crystal & space group & system & functional & result \\
\hline
Sr2LaGaO5 & Fmmm & point defect Sr_{La} & r2SCAN with HSE06 band edges & no. of unpaired e⁻ (charge +1) 0.00; no. of unpaired e⁻ (charge 0) 1; no. of unpaired e⁻ (charge -1) 0.00 \\
chalcopyrite CdSiSb2 & - & point defect Ni_{Cd} & r2SCAN+rVV10 with HSE06 band edges & no. of unpaired e⁻ (charge 0) 2; no. of unpaired e⁻ (charge -1) 1; no. of unpaired e⁻ (charge -2) 0.00 \\